GGA-PBEsol predicts that Al₂BiSe [R3̄m, no. 166] has a lowest optical phonon at the zone centre (negative if imaginary) of 77.42 cm⁻¹.